Calculated properties

| Formula | Symmetry | System | Theory | Result |
|---|---|---|---|---|
| tetragonal MoO4Ra | I41/a | - | r²SCAN | hull distance 0.0 meV atom⁻¹; cohesive energy per atom 5.79 eV per atom; ρ 5.97 g/cm3; formation energy with SOC -2.710 eV per atom |
| monoclinic GaS2Se3Y6 | C2/m | - | r²SCAN | formation enthalpy -1.9 eV per atom |
| tetragonal CrHf2Si2 | P4/mbm | - | r²SCAN | DOS(EF) (with SOC) 0.60 per eV per atom; cohesive energy per atom with spin-orbit coupling (SOC) 5.61 eV per atom |
| monoclinic CoO6PSb | P21/c | - | r²SCAN+U+rVV10 | formation enthalpy -1.9 eV per atom |
| monoclinic Ca2Rh | C2/m | - | r²SCAN | Drude plasma energy ħΩ_p 3.35 eV; root-mean-square Fermi velocity 4.97 ×10⁵ m/s; product of electrical resistivity ρ and carrier mean free path λ 22.4 ×10⁻¹⁶ Ω m²; lowest free-carrier plasma energy 2.54 eV; maximum plasma frequency 4.23 eV; figure of merit ρλ along the optimal transport axis 14.5 ×10⁻¹⁶ Ω m² |
| Cd2SeTe | Pmn21 | (100) surface, 8.9 Å film | LDA | surface ionization energy 5.7 eV |
| monoclinic B3LaMn4O10 | Cm | - | r²SCAN+U | closest B–O contact distance 1.37 Å; closest Mn–O contact distance 2.10 Å; closest La–O contact distance 2.30 Å |
| cubic Al4SnTe4 | Pa-3 | (111) facet | r²SCAN | surface energy γ 0.5 J/m² |